Computed values

- MgSe₃Zn₂ (#44): AM05 calculated E_gap 1.68 eV
- PdAuSn6 (C2/m): r²SCAN PDOS(E_F) of palladium 4d orbitals per eV per atom of Pd 0.098, PDOS(E_F) of gold 5d orbitals per eV per atom of Au 0.050, PDOS(E_F) of tin 5s orbitals per eV per atom of Sn 0.053, PDOS(E_F) of tin 5p orbitals per eV per atom of Sn 0.57
- C₄H₆CuO₅ (#31): GW (G0W0@r²SCAN) abs(E_VBM↑ − E_VBM↓) 0.04 eV, abs(E_CBM↑ − E_CBM↓) 2.46 eV, quasiparticle residue at the top of the valence band 0.73, quasi-particle pole strength at the conduction band bottom 0.68
- Al₄Ba₃O₉ (#2), K-for-Ba substitution, lattice site 2i, frac. coords [0.3, 0.22, 0.46]: r²SCAN with HSE06 band edges (remark: further charges may be stable) emission FWHM at 300 K for electron capture in charge state 0 0.67 eV
- La3Ni8Sn (R3m): r²SCAN magnetic moment 0.06 μ_B/atom
- C₃In₂N₃Ti₈ (#164): r²SCAN electric field gradient V_zz at In -21.8 ×10²¹ V/m², asymmetry parameter η of the In EFG tensor 0.00, magnitude of the In quadrupole coupling constant 407 MHz, highest In NQR frequency 67.9 MHz
- AlFeLa₂O₆ (#87), (001) biaxial strain, ε = +1.5%: SevenNet-0 (machine-learned potential) (remark: not the ground state) softest optical mode frequency at q = 0 (negative if unstable) -118.1 cm^-1
- GeLi₂S₂Se₂Th (#10): PET-MAD-S 1.6 (machine-learned potential) cell volume per atom 22.2 A^3/atom